First-principles data

r²SCAN predicts that BaSbH (space group P1) has a cell volume of 175.3 Å³, a number of formula units Z of 2 and a volume per atom of 29.21 Å³.

r²SCAN+rVV10 predicts that CuHgSCl (space group Pmma) has a cell volume (16 atoms) of 353.6 Å³.

SevenNet-l3i5 (machine-learned potential) gives RuRhNiAl3 (space group P4mm) a cell volume (Z = 1) of 79.20 Å³ and a volume per atom of 13.20 Å³.

MACE-MPA-0 (machine-learned potential) gives SnPbGe2 (space group Pmm2) a cell volume (Z = 1) of 122.2 Å³.